{"formula": "NdFe5Ga7", "sg": "Imm2", "xc": "DFT-r2SCAN", "remark": "4f moments left out", "total magnetic moment per formula unit [μB]": 11.94}
{"formula": "K2Li4S3", "sg": "I4/mmm", "xc": "DFT-r2SCAN", "total spin moment [μB per formula unit]": 0.00}
{"formula": "NbCrC2", "sg": "P4/mmm", "xc": "DFT-r2SCAN", "remark": "another spin order may be lower", "magnetic moment [μB/formula unit]": 2.46}
{"formula": "Nd2TiO5", "sg": "Pnma", "xc": "r2SCANh", "remark": "4f moments left out", "magnetic moment [μB/formula unit]": 0.00}